HSE06 gives Sr2Cr(CO3)F5 (P21/c) a theoretical E<sub>g</sub>^dir of 5.86 eV. HSE06 gives K<sub>2</sub>Hf(PO<sub>4</sub>)<sub>2</sub> (P-3) a theoretical E<sub>g</sub>^dir of 6.84 eV, a theoretical electronic band gap E<sub>g</sub> with SOC included of 6.78 eV and a theoretical smallest direct gap including spin–orbit coupling (SOC) of 6.83 eV. HSE06 predicts that Li2NiH5 (Cmcm) has a theoretical E<sub>g</sub>^dir of 1.43 eV. r2SCAN gives Sr<sub>2</sub>HoOsO<sub>6</sub> (C2/m) (remark: 4f levels left out) a theoretical E<sub>g</sub>^dir of 1.17 eV and a theoretical electronic band gap E<sub>g</sub> with SOC included of 0.83 eV. HSE06 gives CsRbPdCl<sub>4</sub> (Pmmm) a theoretical E<sub>g</sub>^dir of 3.28 eV and a theoretical electronic band gap E<sub>g</sub> with SOC included of 3.20 eV. HSE06 gives C<sub>3</sub>H<sub>12</sub>Li<sub>2</sub>N<sub>6</sub>O<sub>7</sub>S (C2/c) a theoretical E<sub>g</sub>^dir of 7.10 eV and a theoretical electronic band gap E<sub>g</sub> with SOC included of 7.10 eV. HSE06 predicts that Ba<sub>2</sub>TbNbO<sub>6</sub> (I4/m) (remark: 4f levels left out) has a theoretical E<sub>g</sub>^dir of 4.60 eV. HSE06 predicts that Na3Np3ZrS8 (R-3m) has a theoretical E<sub>g</sub>^dir of 1.02 eV. r2SCAN+U gives YAcPuO<sub>6</sub> (P-31c) a theoretical E<sub>g</sub>^dir of 1.31 eV and a theoretical electronic band gap E<sub>g</sub> with SOC included of 1.01 eV. r2SCAN gives benitoite-type BaSi<sub>4</sub>O<sub>9</sub> a theoretical E<sub>g</sub>^dir of 5.25 eV. r2SCAN gives Rb<sub>3</sub>HfF<sub>7</sub> (Cm) a theoretical E<sub>g</sub>^dir of 6.74 eV and a theoretical electronic band gap E<sub>g</sub> with SOC included of 6.74 eV. HSE06 predicts that BC9N2Br2Cl5F2 (P-1) has a theoretical E<sub>g</sub>^dir of 2.13 eV and a theoretical electronic band gap E<sub>g</sub> with SOC included of 2.08 eV. HSE06 gives BeSi<sub>3</sub>B<sub>21</sub>P<sub>3</sub> (Pm) a theoretical E<sub>g</sub>^dir of 2.35 eV. HSE06 predicts that C18H14CuN8 (P-1) has a theoretical E<sub>g</sub>^dir of 4.02 eV. HSE06 gives Mn<sub>5</sub>CrO<sub>8</sub> (C2/m) a theoretical E<sub>g</sub>^dir of 2.54 eV. HSE06 gives (NH<sub>4</sub>)<sub>2</sub>SnCl<sub>6</sub> (Fm-3m) a theoretical E<sub>g</sub>^dir of 3.87 eV, a theoretical electronic band gap E<sub>g</sub> with SOC included of 3.85 eV and a theoretical smallest direct gap including spin–orbit coupling (SOC) of 3.85 eV. HSE06 gives stibioclaudetite (SbAsO3) (P21/c) a theoretical E<sub>g</sub>^dir of 4.59 eV and a theoretical electronic band gap E<sub>g</sub> with SOC included of 4.47 eV. HSE06 predicts that Ag<sub>4</sub>Hg<sub>3</sub>Sn<sub>2</sub>Se<sub>9</sub> (P1) has a theoretical E<sub>g</sub>^dir of 1.00 eV. In the lab, AgGaSnSe4 (tetragonal) shows a band gap of 1.7 eV. HSE06 predicts that AgGaSnSe<sub>4</sub> (I-4) has a theoretical E<sub>g</sub>^dir of 1.83 eV, a theoretical electronic band gap E<sub>g</sub> with SOC included of 1.71 eV and a theoretical smallest direct gap including spin–orbit coupling (SOC) of 1.71 eV. HSE06 gives K<sub>2</sub>CoF<sub>4</sub> (C2/m) a theoretical E<sub>g</sub>^dir of 5.07 eV. HSE06 predicts that ThTa<sub>2</sub>O<sub>7</sub> (C2/m) has a theoretical E<sub>g</sub>^dir of 4.27 eV, a theoretical electronic band gap E<sub>g</sub> with SOC included of 4.26 eV, a density ρ of 9.43 g cm⁻³ and a decomposition energy (negative if stable) of -15 meV/atom. HSE06 gives NiCN2 (P63/mmc) a theoretical E<sub>g</sub>^dir of 3.64 eV. HSE06 predicts that YAlTe<sub>3</sub> (Ama2) has a theoretical E<sub>g</sub>^dir of 1.65 eV. HSE06 gives Cs<sub>2</sub>GeCl<sub>6</sub> (Fm-3m) a theoretical E<sub>g</sub>^dir of 3.46 eV. HSE06 gives CsMn<sub>2</sub>Br<sub>6</sub> (C2/m) a theoretical E<sub>g</sub>^dir of 0.58 eV. HSE06 gives Zn<sub>2</sub>BeSe<sub>3</sub> (Cc) a theoretical E<sub>g</sub>^dir of 3.23 eV and a theoretical electronic band gap E<sub>g</sub> with SOC included of 3.09 eV. HSE06 gives BaCaZr2O6 (Imm2) a theoretical E<sub>g</sub>^dir of 5.31 eV. HSE06+D3 predicts that Bi<sub>4</sub>SiS<sub>7</sub> (P-3m1) has a theoretical E<sub>g</sub>^dir of 0.93 eV, a density ρ of 6.44 g cm⁻³ and a decomposition energy (negative if stable) of 198 meV/atom. HSE06 gives Gd<sub>2</sub>Mn<sub>3</sub>Sb<sub>4</sub>S<sub>12</sub> (P-1) a theoretical E<sub>g</sub>^dir of 2.04 eV and a theoretical electronic band gap E<sub>g</sub> with SOC included of 1.70 eV. r2SCAN predicts that NiSi<sub>3</sub>P<sub>4</sub> (I-42m) has a theoretical E<sub>g</sub>^dir of 0.63 eV. HSE06 predicts that Ag2BiInS4 (Pmn21) has a theoretical E<sub>g</sub>^dir of 2.17 eV, a theoretical electronic band gap E<sub>g</sub> with SOC included of 1.68 eV and a theoretical smallest direct gap including spin–orbit coupling (SOC) of 1.95 eV. HSE06 predicts that NaLa<sub>5</sub>Si<sub>12</sub>O<sub>2</sub>N<sub>20</sub> (P4) has a theoretical E<sub>g</sub>^dir of 4.47 eV, a density ρ of 4.57 g cm⁻³ and a decomposition energy (negative if stable) of 65 meV/atom.